Simulation summary

HSE06+D3 run on GaInAg2Te4 in I-42m finished: unit-cell volume (16 atoms) = 491.4 Å³